Computed values

1. ordered In0.5Ga0.25Al0.25P0.75Sb0.25 (Cm), +2% biaxial strain in the (001) plane, other dimensions held: r²SCAN lowest zone-centre optic mode frequency (negative when imaginary) 64.99 cm^-1
2. K3F2Br (Immm), +4.5% uniaxial strain along [100], other dimensions held: SG4 lowest zone-centre optic mode frequency (negative when imaginary) 41.25 cm^-1, one-third of the trace of the high-frequency dielectric tensor 2.176, polarization-averaged long-wavelength refractive index 1.475
3. Li4Co (I4/m): PBEsol lowest zone-centre optic mode frequency (negative when imaginary) 163.2 cm^-1
4. PbFeRuZr (F-43m): r²SCAN lowest zone-centre optic mode frequency (negative when imaginary) 163.1 cm^-1
5. SnAgLu2 (Fm-3m): rev-vdW-DF2 lowest zone-centre optic mode frequency (negative when imaginary) 72.14 cm^-1
6. NaSbTe2 (P4mm): PET-OMat-S (machine-learned potential) lowest zone-centre optic mode frequency (negative when imaginary) -78.76 cm^-1
7. TaZrC (R3m): HSE06 lowest zone-centre optic mode frequency (negative when imaginary) 158.8 cm^-1
8. PdBi2 (I4/mmm): PBEsol lowest zone-centre optic mode frequency (negative when imaginary) 41.85 cm^-1